First-principles data

rhombohedral Zr<sub>2</sub>TaSe<sub>6</sub> (R-3) by r²SCAN+D3(BJ) -> unit cell volume (hexagonal axes, Z = 3) 651.6 Å³
orthorhombic TaCrN<sub>2</sub> (Imm2) by vdW-DF-cx -> unit cell volume (8 atoms) 75.57 Å³
monoclinic MnIrZn<sub>4</sub> (C2/m) by DFT-r2SCAN -> unit cell volume (Z = 2) 164.6 Å³
Si3I3Cl5 (P1) by rev-vdW-DF2 -> unit cell volume 377.3 Å³, number of formula units Z 1
tetragonal ZrVF<sub>6</sub> (I4/mmm) by DFT-r2SCAN -> unit cell volume (Z = 2) 270.0 Å³, volume per atom 16.88 Å³
CaIrO3-type Fe<sub>2</sub>O<sub>3</sub> by r²SCAN+U -> unit cell volume (Z = 4) 191.2 Å³
rhombohedral NaBrCl<sub>2</sub> (R-3m) by DFT-r2SCAN (remark: doubtful: it relaxed to a cell whose proportions differ from the given one's by over 8%) -> unit cell volume (hexagonal axes) 318.9 Å³, number of formula units Z 3, volume per atom 26.57 Å³
orthorhombic Ta<sub>2</sub>NbSi<sub>6</sub> (C222) by PET-OMAD-S (machine-learned potential) -> unit cell volume 258.0 Å³, number of atoms in the cell 18
monoclinic MnPdNi<sub>2</sub> (C2/m) by HSE03 (remark: doubtful: it relaxed to a cell whose proportions differ from the given one's by over 8%) -> unit cell volume 107.0 Å³, number of atoms in the cell 8
Cu4Au4In (Cm) by PET-MAD-S 1.6 (machine-learned potential) -> unit cell volume 278.5 Å³, number of formula units Z 2, volume per atom 15.47 Å³
GeO2 (R32) by DFT-PBEsol -> unit cell volume (hexagonal axes, Z = 9) 506.2 Å³
tetragonal Ta<sub>4</sub>Os (I4/m) by DFT-HSE06 -> unit cell volume 170.7 Å³, number of atoms in the cell 10
anatase-type ZrO<sub>2</sub> (I4<sub>1</sub>/amd) by DFT-r2SCAN -> unit cell volume (12 atoms) 172.3 Å³, volume per atom 14.36 Å³
rhombohedral NbPd<sub>5</sub> (R32) by DFT-r2SCAN -> unit cell volume (hexagonal axes) 272.7 Å³, number of atoms in the cell 18, volume per atom 15.15 Å³
LaYScAlO6 (R3) by PET-MAD-S 1.6+D3(BJ) (machine-learned potential) -> unit cell volume (hexagonal axes) 370.1 Å³, number of atoms in the cell 30
monoclinic NaLiSiO<sub>3</sub> (Cc) by DFT-r2SCAN -> unit cell volume (24 atoms) 266.9 Å³, volume per atom 11.12 Å³